According to the study of doping limits (r2SCAN, against HSE06's band edges), rhombohedral ScNbNi2Sn2 (R3m) has a CBM energy minus n-type Fermi-level pinning energy of -0.28 eV, a p-type dopability limit above the valence band edge of -0.07 eV and a lower of the n-type and p-type doping limits of -0.28 eV.
At the the study of doping limits (r2SCAN, against HSE06's band edges) level, orthorhombic TlAgS (Pnma) shows a CBM energy minus n-type Fermi-level pinning energy of 0.29 eV.